{"compound": "zinc gold fluoride (ZnAu2F8)", "space_group": "P21/c", "system": "neutral Au vacancy defect (Vac_Au), Au-rich growth conditions", "method": "r2SCAN", "change in total magnetization [μ_B]": 1}
{"compound": "MoO3-II", "space_group": "P21/m", "system": "neutral O vacancy defect (Vac_O), in the oxygen-rich limit, 2e position at fractional coordinates 0.6, 0.25, 0.18", "method": "r2SCAN+rVV10", "change in total magnetization [μ_B]": 0.0}
{"compound": "Fe2TiO5", "space_group": "C2/c", "system": "neutral Fe vacancy, Fe-rich", "method": "r2SCAN+U", "change in total magnetization [μ_B]": 2}